PdAl2Cl8 (P21/c) was studied in r2SCAN+rVV10, where its elastic stiffness constant C11 equals 13.8 GPa, its elastic stiffness constant C12 equals 12.3 GPa, its elastic stiffness constant C13 equals 8.3 GPa, its elastic stiffness constant C22 equals 20.4 GPa, its elastic stiffness constant C23 equals 6.9 GPa and its elastic stiffness constant C33 equals 13.5 GPa.

Within r2SCAN+rVV10 with HSE06 band edges, Li on Cd's site in CdInPS (R3m) (remark: further charges may be stable) is found to have an acceptor ionization energy (0/-) of 0.28 eV and a (0/-) level's depth below the conduction band minimum of 1.30 eV.

Within r²SCAN, CrFe3Rh6 (P21/m) is found to have a Cr magnetic moment of -2.73 μ_B.

Within HSE06, Ca2RuGaN (P4/mmm) is found to have a min. optical phonon freq. at Γ (imag. as negative) of -29.22 cm^-1.